Calculated properties

Compound  Symmetry  Method  Result
TlAgBiBr6  P-31c  r2SCAN+rVV10  Tl 6s projected DOS at the Fermi level (states/eV per Tl atom) 1.25; Tl 6p projected DOS at the Fermi level (states/eV per Tl atom) 0.038; Ag 4d projected DOS at the Fermi level (states/eV per Ag atom) 0.62; Bi 6s projected DOS at the Fermi level (states/eV per Bi atom) 0.081; Bi 6p projected DOS at the Fermi level (states/eV per Bi atom) 0.097; Br 4p projected DOS at the Fermi level (states/eV per Br atom) 0.55
Y<sub>4</sub>Co<sub>3</sub>Zn  Pmm2  r2SCAN  Y 4d projected DOS at the Fermi level (states/eV per Y atom) 0.58; Co 3d projected DOS at the Fermi level (states/eV per Co atom) 0.44; Zn 3d projected DOS at the Fermi level (states/eV per Zn atom) 0.012
Nb21S8  I4/m  r2SCAN  Nb 4d projected DOS at the Fermi level (states/eV per Nb atom) 0.70; S 3p projected DOS at the Fermi level (states/eV per S atom) 0.077
LaNiAl<sub>3</sub>  I4mm  r2SCAN  La 5d projected DOS at the Fermi level (states/eV per La atom) 0.83; La 4f projected DOS at the Fermi level (states/eV per La atom) 0.077; Ni 3d projected DOS at the Fermi level (states/eV per Ni atom) 0.47; Al 3p projected DOS at the Fermi level (states/eV per Al atom) 0.33
Dy4Ni2InGe4  C2/m  r2SCAN  Dy 5d projected DOS at the Fermi level (states/eV per Dy atom) 0.35; Ni 3d projected DOS at the Fermi level (states/eV per Ni atom) 0.39; In 5s projected DOS at the Fermi level (states/eV per In atom) 0.013; In 5p projected DOS at the Fermi level (states/eV per In atom) 0.16; Ge 4s projected DOS at the Fermi level (states/eV per Ge atom) 0.012; Ge 4p projected DOS at the Fermi level (states/eV per Ge atom) 0.16
ordered ZrGa<sub>0.5</sub>Al<sub>2.5</sub>  Pbam  r2SCAN  Zr 4d projected DOS at the Fermi level (states/eV per Zr atom) 0.80; Ga 4s projected DOS at the Fermi level (states/eV per Ga atom) 0.084; Ga 4p projected DOS at the Fermi level (states/eV per Ga atom) 0.21; Al 3p projected DOS at the Fermi level (states/eV per Al atom) 0.20
HfZr<sub>5</sub>N<sub>5</sub>  C2/m  r2SCAN  Hf 5d projected DOS at the Fermi level (states/eV per Hf atom) 0.26; Zr 4d projected DOS at the Fermi level (states/eV per Zr atom) 0.68; N 2p projected DOS at the Fermi level (states/eV per N atom) 0.10
Ba<sub>2</sub>Au<sub>5</sub>Ga<sub>3</sub>  P-4m2  r2SCAN  Ba 5d projected DOS at the Fermi level (states/eV per Ba atom) 0.33; Au 5d projected DOS at the Fermi level (states/eV per Au atom) 0.070; Ga 4s projected DOS at the Fermi level (states/eV per Ga atom) 0.050; Ga 4p projected DOS at the Fermi level (states/eV per Ga atom) 0.42